Formula; Symmetry; Method; Result
YSc3Rh4Te4; P-43m; r2SCAN+rVV10; unit cell volume (Z = 1) 251.6 Å³
U₂C₂Se; C2/c; r2SCAN+rVV10; unit cell volume (Z = 4) 356.2 Å³